DFT results

Crystal, Space group, Method, Remark, Average Fermi velocity [10⁵ m/s]
Ca2PdIn, P4/mmm, PBEsol, doubtful, 6.829